formula	space group	theory	result
MgCuAgAl	F-43m	r2SCAN	electrons per atom (filled shells, Cu 3d) 9.8; band centre from the Fermi level (filled shells, Cu 3d) -3.55 eV; electrons per atom (filled shells, Ag 4d) 9.8; band centre from the Fermi level (filled shells, Ag 4d) -6.14 eV; electrons per atom (filled shells, Al 3p) 3.2; band centre from the Fermi level (filled shells, Al 3p) -3.39 eV
Sr2CoTeO6	P-1	r2SCAN+U	mean Bader charge (Sr) 1.64 e; mean Bader charge (Co) 1.46 e; mean Bader charge (Te) 3.41 e; mean Bader charge (O) -1.36 e